Computed values

Compound; Space group; Functional; Result
monoclinic AlAs4In3; Cm, No. 8; DFT (r2SCAN); "unit cell volume 430.4 Å³; number of formula units Z 2"
monoclinic C2Ge4PbSi5; Cm, No. 8; DFT (r2SCAN); "unit cell volume (24 atoms) 446.5 Å³; volume per atom 18.60 Å³"
monoclinic Cu7S20Ti10; Cm, No. 8; r²SCAN+rVV10; "unit cell volume 1273 Å³; number of atoms in the cell 74"
Hf4CoAl; I422; PET-OMat-S (machine-learned potential); unit cell volume (12 atoms) 228.0 Å³
monoclinic Fe11NaO17; Cm, No. 8; PBE+U; "volume of the conventional unit cell (58 atoms) 749.4 Å³; volume per atom 12.92 Å³"
Ba3GeSe4; Pm-3m; MACE-MPA-0 (machine-learned potential); "cell volume 273.4 Å³; number of atoms in the cell 8"
orthorhombic CdNa2S3SeSi; Cmc21, No. 36; DFT (r2SCAN); "volume of the conventional unit cell 694.0 Å³; number of formula units Z 4"
tetragonal GaMnRh2; I4/mmm, No. 139; MACE-MPA-0 (machine-learned potential); "volume of the conventional unit cell 112.0 Å³; number of atoms in the cell 8"
orthorhombic BiInO3; Pnma, No. 62; DFT (r2SCAN); "cell volume 274.8 Å³; number of formula units Z 4"
monoclinic Al4HgSb4Te; Cm, No. 8; PET-OMAD-S (machine-learned potential); volume of the unit cell (Z = 2) 601.6 Å³
monoclinic BiSb5Te9; Cm, No. 8; PET-MAD-S 1.6+D3(BJ) (machine-learned potential); "conventional cell volume (Z = 2) 997.6 Å³; volume per atom 33.25 Å³"
hexagonal AgCN; P6mm, No. 183; rev-vdW-DF2; volume of the conventional unit cell (3 atoms) 52.41 Å³
rhombohedral Co4NiPd2; R3m, No. 160; EAM (force field); "cell volume V (hexagonal axes) 259.6 Å³; number of atoms in the cell 21"
ScHfN2; P63/mmc; DFT (r2SCAN); "unit cell volume (8 atoms) 92.51 Å³; volume per atom 11.56 Å³"
half-Heusler FeSbTa; -; MS2; cell volume V (12 atoms) 203.3 Å³
hexagonal BrPZn2; P-6m2, No. 187; rev-vdW-DF2; "unit cell volume 334.3 Å³; number of atoms in the cell 12"
La2InF; P4/nmm; DFT (r2SCAN); volume of the unit cell (8 atoms) 221.0 Å³
tetragonal O4VY; I41/amd, No. 141; CHGNet 0.3.0 (machine-learned potential); unit cell volume (24 atoms) 332.5 Å³
Ca4MoCr3O12; P1; PBE+U; volume of the conventional unit cell (Z = 1) 229.6 Å³
ordered Hf0.5Zr0.5O2; P-4m2, No. 115; DFT (PBEsol); "volume of the conventional unit cell (6 atoms) 65.45 Å³; volume per atom 10.91 Å³"
rhombohedral ClNaSSr; R3m, No. 160; DFT (LDA); "unit cell volume (hexagonal axes) 291.8 Å³; number of formula units Z 3"
monoclinic HfSe2Te4Ti2; C2/c, No. 15; r²SCAN+D3(BJ); "cell volume V (Z = 4) 961.5 Å³; volume per atom 26.71 Å³"
tetragonal Cl4K2Mg; I4/mmm, No. 139; PET-MAD-S 1.6 (machine-learned potential); "cell volume V 380.3 Å³; number of atoms in the cell 14"
LiSbS2; I41/amd; MACE-MPA-0 (machine-learned potential); "unit cell volume 327.0 Å³; number of atoms in the cell 16"